DFT results

DFT-PBEsol run on Ni2AuCd (P4/mmm), +0.5% uniaxial strain along [100] finished: minimum optical phonon frequency ω_min at the Γ point (imaginary modes negative) = 84.21 cm^-1
DFT-r2SCAN run on Pb3PtS7Te (R3m), on the lattice of Sn3PtS7Te (remark: doubtful: differences from other cells or methods may come from unequal k-meshes, smearings or other settings) finished: minimum optical phonon frequency ω_min at the Γ point (imaginary modes negative) = 40.75 cm^-1
DFT-PBEsol run on orthorhombic Mn2PtB2 (Cmmm) (remark: doubtful: it relaxed to a cell whose proportions differ from the given one's by over 8%) finished: minimum optical phonon frequency ω_min at the Γ point (imaginary modes negative) = 122.0 cm^-1
DFT-PBEsol run on NaRbK2OI2 (I4mm) finished: minimum optical phonon frequency ω_min at the Γ point (imaginary modes negative) = 23.04 cm^-1
DFT-PBEsol run on cubic RuNiMgGa (F-43m), on the lattice of RuNiZnGa finished: minimum optical phonon frequency ω_min at the Γ point (imaginary modes negative) = 208.4 cm^-1
PET-OMAD-S (machine-learned potential) run on orthorhombic Sc2Ga3AlN6 (Cmmm) finished: minimum optical phonon frequency ω_min at the Γ point (imaginary modes negative) = 134.6 cm^-1
DFT (LDA) run on tetragonal Mg2ScSn (P4/mmm), at 6 GPa finished: minimum optical phonon frequency ω_min at the Γ point (imaginary modes negative) = 165.2 cm^-1
DFT-r2SCAN run on AlIn3GeO8 (Cm), on the lattice of AlGa3GeO8 finished: minimum optical phonon frequency ω_min at the Γ point (imaginary modes negative) = 51.91 cm^-1, average ε∞ = 3.841, n_avg (long-wavelength limit, mean over directions) = 1.960
MACE-MPA-0 (machine-learned potential) run on tetragonal Ti2As3S (P4mm) finished: minimum optical phonon frequency ω_min at the Γ point (imaginary modes negative) = 100.1 cm^-1
DFT-r2SCAN run on Nb3Mo2Co (P4/mmm) finished: minimum optical phonon frequency ω_min at the Γ point (imaginary modes negative) = 72.36 cm^-1
DFT-PBEsol run on rhombohedral Mg3Cd2O5 (R-3m) finished: minimum optical phonon frequency ω_min at the Γ point (imaginary modes negative) = 72.13 cm^-1, directionally averaged lattice thermal conductivity κL at room temperature = 7.445 W/(m·K), phonon thermal conductivity κph in the plane normal to c at room temperature = 8.693 W/(m·K), c-axis lattice thermal conductivity at room temperature = 4.950 W/(m·K), isotopically pure lattice thermal conductivity κ_pure at room temperature, averaged over x, y and z = 7.636 W/(m·K)
DFT-PBEsol run on Zn3Al (Cmmm) finished: minimum optical phonon frequency ω_min at the Γ point (imaginary modes negative) = 85.94 cm^-1, total EPC strength λ = 0.486, electronic mean free path ℓ at room temperature = 13.90 nm
r²SCAN+D3(BJ) run on orthorhombic InSbSe3 (Cmc2_1), -1.5% uniaxial strain along [100] finished: minimum optical phonon frequency ω_min at the Γ point (imaginary modes negative) = 30.05 cm^-1
rVV10 run on trigonal HfZrS2Te2 (P-3m1), +1% biaxial strain in the (0001) plane finished: minimum optical phonon frequency ω_min at the Γ point (imaginary modes negative) = 25.23 cm^-1
r²SCAN+D3(BJ) run on rhombohedral K3RbBeAs2 (R3m), on the lattice of K3RbBeP2 finished: minimum optical phonon frequency ω_min at the Γ point (imaginary modes negative) = 38.24 cm^-1, average ε∞ = 4.226, n_avg (long-wavelength limit, mean over directions) = 2.056
DFT-HSE06 run on trigonal Pd3PtAg2S6 (P-3m1), at 8 GPa finished: minimum optical phonon frequency ω_min at the Γ point (imaginary modes negative) = 66.18 cm^-1
DFT-r2SCAN run on In2B2AsP3 (Pm) finished: minimum optical phonon frequency ω_min at the Γ point (imaginary modes negative) = 45.06 cm^-1
DFT-r2SCAN run on In3GaPAs3 (R3m) finished: minimum optical phonon frequency ω_min at the Γ point (imaginary modes negative) = 38.51 cm^-1
DFT-PBEsol run on tetragonal Si3Ge2Sn (I-4m2) finished: minimum optical phonon frequency ω_min at the Γ point (imaginary modes negative) = 60.52 cm^-1, directionally averaged lattice thermal conductivity κL at room temperature = 22.90 W/(m·K), phonon thermal conductivity κph in the plane normal to c at room temperature = 26.65 W/(m·K), isotopically pure lattice thermal conductivity κ_pure at room temperature, averaged over x, y and z = 25.09 W/(m·K)
DFT-PBEsol run on orthorhombic Rh2CdLi3 (Cmmm) finished: minimum optical phonon frequency ω_min at the Γ point (imaginary modes negative) = -109.5 cm^-1
DFT-HSE06 run on Cu2InGaS4 (I-4), +1.5% uniaxial strain along [110], other dimensions held finished: minimum optical phonon frequency ω_min at the Γ point (imaginary modes negative) = 73.20 cm^-1
vdW-DF-cx run on rhombohedral Rb2ZrCl6 (R-3), +3.6% biaxial strain in the (11-20) plane (remark: doubtful) finished: minimum optical phonon frequency ω_min at the Γ point (imaginary modes negative) = 15.29 cm^-1
DFT-r2SCAN run on tetragonal Mg4AuTl (I422) finished: minimum optical phonon frequency ω_min at the Γ point (imaginary modes negative) = 50.52 cm^-1
PET-OMAD-S (machine-learned potential) run on monoclinic TaP2 (C2/m) finished: minimum optical phonon frequency ω_min at the Γ point (imaginary modes negative) = 131.9 cm^-1
DFT-PBEsol run on rhombohedral CsLaSe2 (R-3m) finished: minimum optical phonon frequency ω_min at the Γ point (imaginary modes negative) = 52.94 cm^-1, average ε∞ = 5.458, directionally averaged lattice thermal conductivity κL at room temperature = 1.925 W/(m·K), phonon thermal conductivity κph in the plane normal to c at room temperature = 2.209 W/(m·K), c-axis lattice thermal conductivity at room temperature = 1.359 W/(m·K), isotopically pure lattice thermal conductivity κ_pure at room temperature, averaged over x, y and z = 1.936 W/(m·K)
DFT-r2SCAN run on tetragonal ZnSc2InN (P4/mmm) finished: minimum optical phonon frequency ω_min at the Γ point (imaginary modes negative) = 39.16 cm^-1, basal-plane ρe-ph at room temperature = 50.71 uOhm cm, phonon contribution to the c-axis resistivity at room temperature = 70.52 uOhm cm, total EPC strength λ = 0.373, electronic mean free path ℓ at room temperature = 5.988 nm
PET-OMat-S (machine-learned potential) run on cubic TiNi2Al (Fm-3m) finished: minimum optical phonon frequency ω_min at the Γ point (imaginary modes negative) = 107.4 cm^-1
DFT-PBEsol run on Rb2LiIrBr6 (P-3m1), -1.2% biaxial strain in the (11-20) plane finished: minimum optical phonon frequency ω_min at the Γ point (imaginary modes negative) = 23.41 cm^-1, average ε∞ = 3.678, n_avg (long-wavelength limit, mean over directions) = 1.918
HSE06+D3(BJ) run on triclinic NbTe2IBr (P-1) finished: minimum optical phonon frequency ω_min at the Γ point (imaginary modes negative) = 60.03 cm^-1
DFT-PBEsol run on monoclinic Rb2LaBiS4 (P2/m), at 4 GPa finished: minimum optical phonon frequency ω_min at the Γ point (imaginary modes negative) = 52.82 cm^-1
DFT (LDA) run on K3Ag3P2 (R-3m) finished: minimum optical phonon frequency ω_min at the Γ point (imaginary modes negative) = 72.00 cm^-1
PET-OMAD-S (machine-learned potential) run on orthorhombic Cu2CdGeS2Se2 (Fmm2) finished: minimum optical phonon frequency ω_min at the Γ point (imaginary modes negative) = 49.45 cm^-1